{"compound": "monoclinic LuPbLiSe3", "space_group": "C2/m, #12", "method": "DFT-r2SCAN", "calculated direct gap E_g^dir [eV]": 1.97, "calculated band-gap energy (incl. SOC) [eV]": 1.43}
{"compound": "rhombohedral InYLi2Br6", "space_group": "R3, #146", "method": "DFT-HSE06", "calculated direct gap E_g^dir [eV]": 4.02, "calculated band-gap energy (incl. SOC) [eV]": 3.89}
{"compound": "triclinic CaFeVP4O14", "space_group": "P1, #1", "method": "DFT-HSE06", "calculated direct gap E_g^dir [eV]": 2.37}
{"compound": "triclinic C9H13N5O6", "space_group": "P-1, #2", "method": "DFT-HSE06", "calculated direct gap E_g^dir [eV]": 3.20, "calculated band-gap energy (incl. SOC) [eV]": 3.04}
{"compound": "CaOsO3", "space_group": "Pnma", "method": "DFT-HSE06", "calculated direct gap E_g^dir [eV]": 0.71}
{"compound": "monoclinic BaIrO3 (barium iridate)", "space_group": "C2/c, #15", "method": "DFT-HSE06", "calculated direct gap E_g^dir [eV]": 0.28, "experiment": "BaIrO3 (9R, C2/m): optical gap = 0.15 eV (single crystal, approximate, gap opening below the 180 K magnetic transition)"}
{"compound": "K2Tl3NpS6", "space_group": "C2/m", "method": "DFT-HSE06", "calculated direct gap E_g^dir [eV]": 1.73, "calculated band-gap energy (incl. SOC) [eV]": 1.31, "calculated direct band gap with SOC [eV]": 1.37}
{"compound": "monoclinic Tc2La5O12", "space_group": "C2/m, #12", "method": "DFT-HSE06", "calculated direct gap E_g^dir [eV]": 0.64}